Crystal, Symmetry, Functional, Result
orthorhombic Sr5In2Ga, Pbam, r2SCAN, mean Bader basin volume (Sr) 24.8 Å³; mean Bader basin volume (In) 58.6 Å³; mean Bader basin volume (Ga) 52.5 Å³
YCuSnS3, Cmcm, r2SCAN, mean Bader basin volume (Y) 14.1 Å³; mean Bader basin volume (Cu) 12.9 Å³; mean Bader basin volume (Sn) 22.1 Å³; mean Bader basin volume (S) 26.1 Å³
orthorhombic AuIn2Se, Cmc2_1, r²SCAN+rVV10, mean Bader basin volume (Au) 25.5 Å³; mean Bader basin volume (In) 22.2 Å³; mean Bader basin volume (Se) 32.8 Å³
triclinic Ti4TaNb2, P-1, r2SCAN, mean Bader basin volume (Ti) 14.2 Å³; mean Bader basin volume (Ta) 23.6 Å³; mean Bader basin volume (Nb) 21.1 Å³
orthorhombic Ca3Zn9Si2, Immm, r2SCAN, mean Bader basin volume (Ca) 13.6 Å³; mean Bader basin volume (Zn) 18.5 Å³; mean Bader basin volume (Si) 21.7 Å³
tetragonal YAu2Si2, I4/mmm, r2SCAN, mean Bader basin volume (Y) 15.8 Å³; mean Bader basin volume (Au) 22.0 Å³; mean Bader basin volume (Si) 16.0 Å³
orthorhombic ZnGaAl4, Cmcm, r2SCAN, mean Bader basin volume (Zn) 18.3 Å³; mean Bader basin volume (Ga) 24.3 Å³; mean Bader basin volume (Al) 14.7 Å³
monoclinic ZrPd8Ga2, C2/m, r2SCAN, mean Bader basin volume (Zr) 12.5 Å³; mean Bader basin volume (Pd) 16.6 Å³; mean Bader basin volume (Ga) 11.6 Å³